Computed values

Y2Rh2Cu (space group Immm) by DFT (r2SCAN) => mean imaginary part of the interband dielectric function from 800 to 2500 nm 29
ScInS2 (space group R-3m) by hybrid DFT (HSE06) => volume per atom 22.8 Å3/atom